Computed values

Li3NpSn2S6 in C2/m / DFT (r2SCAN) / worst-axis resistivity scaling figure of merit ρ_0 × λ: 97.8 ×10⁻¹⁶ Ω m²
Sr₂NiPtIn₄ in Amm2, No. 38 / DFT (r2SCAN) / worst-axis resistivity scaling figure of merit ρ_0 × λ: 26.6 ×10⁻¹⁶ Ω m²
Ag₄PdF₅ in I4/m, No. 87 / DFT (r2SCAN) / worst-axis resistivity scaling figure of merit ρ_0 × λ: 299 ×10⁻¹⁶ Ω m²
Ti₆RhBi₂ in P6̄2m, No. 189 / DFT (r2SCAN) / worst-axis resistivity scaling figure of merit ρ_0 × λ: 72.9 ×10⁻¹⁶ Ω m²
Y₂Ir₄AlSi₃ in P4̄m2, No. 115 / DFT (r2SCAN) / worst-axis resistivity scaling figure of merit ρ_0 × λ: 21.1 ×10⁻¹⁶ Ω m²
NiRhZnGe in I4̄m2, No. 119 / DFT (r2SCAN) / worst-axis resistivity scaling figure of merit ρ_0 × λ: 15.2 ×10⁻¹⁶ Ω m²
Sr₃Ca₄Au₄ in Immm, No. 71 / DFT (r2SCAN) / worst-axis resistivity scaling figure of merit ρ_0 × λ: 26.0 ×10⁻¹⁶ Ω m²
YScIn in P63/mmc / DFT (r2SCAN) / worst-axis resistivity scaling figure of merit ρ_0 × λ: 22.0 ×10⁻¹⁶ Ω m² / transport spin polarisation: 42 %
CaY2Pt2 in P4/mbm / DFT (r2SCAN) / worst-axis resistivity scaling figure of merit ρ_0 × λ: 17.8 ×10⁻¹⁶ Ω m²
Ba₂Pt₃Zn₆ in P6̄2m, No. 189 / DFT (r2SCAN) / worst-axis resistivity scaling figure of merit ρ_0 × λ: 18.1 ×10⁻¹⁶ Ω m²
Sr₂Pd₄Ga₃Sn in P4̄m2, No. 115 / DFT (r2SCAN) / worst-axis resistivity scaling figure of merit ρ_0 × λ: 29.5 ×10⁻¹⁶ Ω m²
ScMgIn₂ in Cmcm, No. 63 / DFT (r2SCAN) / worst-axis resistivity scaling figure of merit ρ_0 × λ: 21.7 ×10⁻¹⁶ Ω m²
NiPtTe₄ in P2/m, No. 10 / r2SCAN+rVV10 / worst-axis resistivity scaling figure of merit ρ_0 × λ: 19.8 ×10⁻¹⁶ Ω m²
Ba₂Ir₃CuSb₄ in P4̄m2, No. 115 / DFT (r2SCAN) / worst-axis resistivity scaling figure of merit ρ_0 × λ: 36.4 ×10⁻¹⁶ Ω m²
Y₃Pd₄P₄ in Immm, No. 71 / DFT (r2SCAN) / worst-axis resistivity scaling figure of merit ρ_0 × λ: 35.6 ×10⁻¹⁶ Ω m²
TaNbC in Pnma, No. 62 / DFT (r2SCAN) / worst-axis resistivity scaling figure of merit ρ_0 × λ: 40.5 ×10⁻¹⁶ Ω m²